At the HSE06 level, Ba2 O6 Ti1 V1 (I4/mmm) shows a theoretical minimum direct band gap of 2.03 eV.
According to PET-OMat-S (machine-learned potential), Cu2 Mn1 Ni5 (I4/mmm) has a cell volume per atom of 11.2 A^3/atom.
At the r2SCAN+rVV10 level, ordered Rb1.5Na0.5ThS3 (C2/m) shows an rms displacement of Th along the a axis at 298 K of 0.087 angstrom, an RMS atomic displacement (Th, b axis, 298 K) of 0.086 angstrom, a u_rms,∥c(Th, 298 K) of 0.094 angstrom, an rms displacement of S along the a axis at 298 K of 0.109 angstrom, an RMS atomic displacement (S, b axis, 298 K) of 0.109 angstrom and a u_rms,∥c(S, 298 K) of 0.107 angstrom.
According to MS-B86bl, the As_Se defect (site 3 of 5) in ordered Hf0.4Zr0.6Se2 (P-1) (substituted fraction x = 1/20) (remark: doubtful: it includes the strain energy of another functional's geometry) has a substitution energy E_sub of 2.17 eV.